r2SCAN + spin-orbit coupling predicts that conduction-band electrons in In$_2$HfS$_3$ in P2$_1$/m (remark: The undoped crystal's own electrons and holes change the coefficient by 10 μV/K or more up to 10¹⁹ per cm³ at 300 K, up to 10²⁰ at 600 K and up to 10²⁰ at 900 K, and the second set's often at heavier doping and lower temperature too. Those values hang on the gap, and on giving electrons and holes the same relaxation time. r2SCAN usually makes a gap too narrow. HSE06 gives these bands a gap of 0.11 eV) has a Seebeck coefficient S at T = 300 K and doping concentration 1e+18 cm⁻³ of -15 μV/K, a Seebeck coefficient S at T = 300 K and doping concentration 1e+19 cm⁻³ of -97 μV/K, a Seebeck coefficient S at T = 300 K and doping concentration 1e+20 cm⁻³ of -97 μV/K and a Seebeck coefficient S at T = 300 K and doping concentration 1e+21 cm⁻³ of -40 μV/K.